Computed values

r2SCAN+rVV10 predicts that amorphous Si83Zr17 oxide (remark: a learned potential made the glass) has a harmonic phonon specific heat at 500 K of 0.845 J/(g K) and a harmonic phonon specific heat at 600 K of 0.897 J/(g K). r2SCAN+U predicts that GaO₁₀Sc₃Ti₂ (P2₁) has a net magnetization of 0.00 Bohr magnetons per atom. r2SCAN meta-GGA predicts that AuGa₄Pt₃Sr₂ (P4̄m2) has an ε1 at 633 nm of -10 and an ε2 at 633 nm of 16. r2SCAN+U gives Fe₂NbO₂₄P₆Ti₃ (P1) an elastic constant C44 of 53.9 GPa, an elastic constant C55 of 51.6 GPa, an elastic constant C66 of 48.0 GPa, an elastic constant C14 of 5.1 GPa, an elastic constant C15 of -2.8 GPa and an elastic constant C16 of 3.8 GPa. HSE06 hybrid DFT predicts that Rh₃SbZn₂ (P3̄m1) (+1% [112̄0] uniaxial strain) has a near-Fermi-level density of states (DOS, window half-width ≈ 0.2 eV) of 0.328 states/eV per atom, a strain energy Es of 0.935 meV/atom and a σ_uniaxial (tensile > 0) of 2.080 GPa. r2SCAN meta-GGA predicts that FeNi2Pd6 (Fmmm) has a bulk modulus of 184 GPa. r2SCAN meta-GGA predicts that Ir₂NiSc₃Sn₃ (P6̄2m) has an average imaginary part of the interband relative permittivity (800–2500 nm) of 23. r2SCAN+rVV10 predicts that TiCd (P4/nmm) has a near-Fermi-level density of states (DOS, window half-width ≈ 0.4 eV) of 0.656 states/eV per atom. r2SCAN+rVV10 gives NbS₅Y₂ (P1̄) a volume of 21.1 Å³/atom. r2SCAN+rVV10 gives Re(0001)/wurtzite-type ZnO(101̄0) an interface spacing of 1.41 angstrom. r2SCAN+rVV10 gives Ge₃₁Sb₃₆Se₃₃ glass (remark: a learned potential made the glass; this method failed its lab check; its conductivities tend to be low) an Allen–Feldman (AF) thermal conductivity at T = 300 K of 0.173 W/mK and a thermal diffusivity (300 K) of 0.125 mm²/s. r2SCAN+rVV10 predicts that C₂₄H₂₈Ni₂ (P1̄) has an average electron effective mass of 2.40 m₀. r2SCAN+U predicts that CaFeO₆Sn₂ (P4₂/nmc) has an average second-order on-site IFC of Ca atoms of 118 N/m, an average second-order on-site IFC of Fe atoms of 159 N/m, an average second-order on-site IFC of Sn atoms of 417 N/m and an average second-order on-site IFC of O atoms of 200 N/m. r2SCAN meta-GGA gives Ca3Pd2Pt (Cmmm) a formation enthalpy of -0.76 eV per atom. r2SCAN+rVV10 gives Fm-3m TaN(100) on Pnma Tl2BeF4(001) a shortest interatomic distance across the interface of 2.13 angstrom and a potential step due to the interface dipole of 0.09 eV. r2SCAN shifted to the HSE06 gap gives O₁₀Sn₃Ti₂ (Cmm2) an absorption threshold for vertical transitions at α = 1 μm⁻¹ of 4.33 eV, a calculated absorption onset relative to the band gap of 0.73 eV, an absorption threshold for vertical transitions at α = 10 μm⁻¹ of 4.76 eV, a direct-transition absorption coefficient α(589 nm) of 0.00 per μm and an ideal solar conversion efficiency of a 0.5 micron thick PV cell without phonon-assisted absorption of 0.0 %. As measured, unstrained CdSe (hexagonal, P63mc) has a band gap of 1.7 eV. DFT (PBEsol) gives hexagonal cadmium(II) selenide ([11̄00] axis strained by +2%, remaining dimensions unchanged) a calculated band gap of 0.48 eV. r2SCAN meta-GGA predicts that F₂O₃Pt₂ (P1̄) has a saturation magnetisation μ_0M_s of 0.014 T and a spin polarisation P(EF) of -24 %. HISS gives an Au₂Pd₆Zr(100) slab (C2/m) (film thickness 12.6 Å) (remark: doubtful: it includes the strain energy of another functional's geometry) a surface energy σ of 1.52 J m⁻². r2SCAN meta-GGA gives PdPtZr₂ (Amm2) a product of resistivity and electron mean free path along the least favourable axis of 24.6 ×10⁻¹⁶ Ω m². r2SCAN meta-GGA predicts that PtSnTh (F4̄3m) has a hole Fröhlich parameter αh of 0.094, a h⁺ polaron binding energy of 1.4 meV, a polaron mass for holes of 0.49 m₀ and an average longitudinal optical (LO) phonon energy of 15 meV. r2SCAN meta-GGA gives Heusler AlHfNi₂ (Fm3̄m) a color coordinate L* of 71, a colour parameter a* of -9, a CIELAB yellow-blue coordinate b* of 6 and a chroma (C*ab) of 11. r2SCAN meta-GGA gives Heusler YPd2Pb (Fm-3m) an Y 4d projected DOS at the Fermi level (states/eV per Y atom) of 0.54, a Pd 4d projected DOS at the Fermi level (states/eV per Pd atom) of 0.27, a Pb 6s projected DOS at the Fermi level (states/eV per Pb atom) of 0.041 and a Pb 6p projected DOS at the Fermi level (states/eV per Pb atom) of 0.57. r2SCAN meta-GGA gives a Bi₂BrO₄Tb(102) slab (P4/mmm) (terminated by O over O and Bi) an out-of-plane displacement of outer oxygen atoms (positive away from the slab centre) of -0.28 angstrom. r2SCAN+U gives F₄MnTl (C2/c) a Nv at 300 K of 1.7e+20 per cm³, an energy separation to the next valence band of the same spin of 0.47 eV and a magnitude of the VBM offset between spin channels of 0.77 eV. r2SCAN meta-GGA predicts that Eu2Sn (P63/mmc) has a saturation magnetisation μ_0M_s of 1.69 T and a spin polarisation P(EF) of 86 %. vdW-DF2 predicts that CoGeMg (P4/nmm) has a formation enthalpy of -0.14 eV per atom. Experiment gives Sc2W3O12 (Pbcn) a density of 4.49 g/cm³. r2SCAN meta-GGA gives Sc2W3O12 (R-3c) a ρ of 4.22 g/cm^3, an energy above the convex hull of competing phases of -7 meV/atom and a cohesive energy of 6.68 eV per atom. r2SCAN meta-GGA predicts that Mg2Nb2O7 (C2/m) (remark: without LO-TO splitting) has a maximum zone-center phonon frequency (no LO-TO splitting) of 923 cm⁻¹. DFT (PBEsol) gives SrAg2GeS4 (Pmn21) (+3% biaxial strain in the (100) plane, other dimensions held) a hole effective mass (harmonic mean over directions) of 0.948 m₀, a strain energy Es of 10.02 meV/atom and an average in-plane stress (tensile positive) of 2.277 GPa. r2SCAN meta-GGA predicts that Ba₄Ca₃Mg (P4/mmm) has a Ba 5p orbital occupancy per atom of 6.0 and a barium 5p band centre (filled states only, Fermi level at zero) of -14.47 eV. r2SCAN+D3(BJ) predicts that Nb₂SSe₅Sn (P3m1) has a near-Fermi-level density of states (DOS, window half-width ≈ 0.2 eV) of 0.509 states/eV per atom.